Computed values

Task: estimate the r2SCAN meta-GGA result for the 121Sb Mössbauer spectrum of PtSb in P21/m.
Answer: Sb Mössbauer shift δ (w.r.t. InSb) -0.77 mm/s, eQV_zz(Sb) 2.71 mm/s, main component V_zz of the EFG tensor at Sb -6.17 ×10²¹ V/m² and Sb quadrupolar asymmetry parameter η_Q 0.52

Q: What does r2SCAN+rVV10 give for antimony-121 Mössbauer spectra of anti-Ruddlesden-Popper Ca4Sb2O in I4/mmm?
A: The Sb Mössbauer shift δ (w.r.t. InSb) is 1.82 mm/s, the eQV_zz(Sb) is 1.26 mm/s, the main component V_zz of the EFG tensor at Sb is -2.88 ×10²¹ V/m² and the Sb quadrupolar asymmetry parameter η_Q is 0.00.

Task: estimate the r2SCAN+rVV10 result for antimony-121 Mössbauer spectra of Cs3ScSb2 in Ibam.
Answer: Sb Mössbauer shift δ (w.r.t. InSb) 1.07 mm/s, eQV_zz(Sb) -2.59 mm/s, main component V_zz of the EFG tensor at Sb 5.91 ×10²¹ V/m² and Sb quadrupolar asymmetry parameter η_Q 0.40

Task: estimate the r2SCAN+rVV10 result for the 121Sb Mössbauer spectrum of Cs3Sb2Br3Cl6 in P-3m1.
Answer: Sb Mössbauer shift δ (w.r.t. InSb) -8.98 mm/s, eQV_zz(Sb) 2.40 mm/s, main component V_zz of the EFG tensor at Sb -5.47 ×10²¹ V/m² and Sb quadrupolar asymmetry parameter η_Q 0.00

Task: estimate the r2SCAN meta-GGA result for antimony-121 Mössbauer spectra of SrPt2SnSb in P21/m.
Answer: Sb Mössbauer shift δ (w.r.t. InSb) -0.13 mm/s, eQV_zz(Sb) 7.56 mm/s, main component V_zz of the EFG tensor at Sb -17.2 ×10²¹ V/m² and Sb quadrupolar asymmetry parameter η_Q 0.41